DFT results

## BeS [P42/mnm]
r2SCAN meta-GGA results
unit cell volume: 121.0 Å³
number of atoms in the cell: 8

## Sr2GaRuO6 [I4/m]
r2SCAN meta-GGA results
unit cell volume (20 atoms): 237.0 Å³

## HgZn3Se4 [I-42m]
r2SCAN meta-GGA results
cell volume V: 386.3 Å³
number of formula units Z: 2

## Ba2TeSe [P4/mmm]
MACE-MPA-0+D3(BJ) (machine-learned potential) results
unit-cell volume: 157.4 Å³
number of formula units Z: 1
volume per atom: 39.35 Å³

## ordered MgScAl0.5Ga0.5O4 [Pm]
DFT (PBEsol) results
volume of the conventional unit cell (14 atoms): 154.0 Å³

## Pd2Cu3In2 [C2/m]
r2SCAN meta-GGA results
unit cell volume: 211.5 Å³
number of atoms in the cell: 14

## ordered YSc0.5Al0.5N2 [Pmmm]
vdW-DF3-opt2 results
unit cell volume: 100.3 Å³
number of atoms in the cell: 8
volume per atom: 12.53 Å³

## Pt13Ag13B [R3]
r2SCAN meta-GGA results
unit cell volume (hexagonal axes): 1286 Å³
number of formula units Z: 3
volume per atom: 15.88 Å³

## In3S [R-3m]
DFT (PBEsol) results
unit cell volume (hexagonal axes): 292.7 Å³
number of formula units Z: 3

## AuAg8 [I4/mmm]
PET-OMat-S (machine-learned potential) results
unit cell volume (Z = 2): 321.3 Å³
volume per atom: 17.85 Å³

## AuGaTe2 [I-42d]
DFT (PBEsol) results
unit cell volume (Z = 4): 472.1 Å³

## NaAgTcCl6 [P-31c]
r2SCAN meta-GGA results
unit-cell volume: 430.4 Å³
number of formula units Z: 2

## Li2MnF6 [P42/mnm]
r2SCAN+U results
unit cell volume (18 atoms): 181.8 Å³

## Al3GaAs4 [P-43m]
PET-OMAD-S (machine-learned potential) results
volume of the unit cell: 183.0 Å³
number of formula units Z: 1

## MoRu4Al3 [I4/mmm]
MACE-MPA-0 (machine-learned potential) results
unit cell volume: 224.0 Å³
number of atoms in the cell: 16

## MnRh2Ga [Fm-3m]
OFR2 results
cell volume V: 213.8 Å³
number of atoms in the cell: 16

## Ga6NAs5 [P3m1]
GFN1-xTB (tight binding) results
unit cell volume: 265.0 Å³
number of formula units Z: 1

## Ta2Si2N5 [P63/mmc]
r2SCAN meta-GGA results
unit cell volume (Z = 2): 193.7 Å³

## NiPd3Zn12 [P4/mmm]
r2SCAN meta-GGA results
unit cell volume: 216.8 Å³
number of atoms in the cell: 16

## HfS (hafnium monosulfide) [I41md]
DFT-LDA results
unit cell volume (Z = 4): 130.2 Å³

## pyrite-type zinc diselenide [Pa-3]
PET-MAD-S 1.6 (machine-learned potential) results
conventional cell volume: 250.0 Å³
number of atoms in the cell: 12

## TiV2Ir [Ama2]
PET-OMAD-S (machine-learned potential) results
cell volume: 221.1 Å³
number of atoms in the cell: 16

## Ta3MoFe2 [P4/mmm]
r2SCAN meta-GGA results
unit cell volume: 90.90 Å³
number of atoms in the cell: 6

## HgZn5S6 [C222]
Stillinger-Weber (force field) results
unit cell volume (Z = 2): 496.4 Å³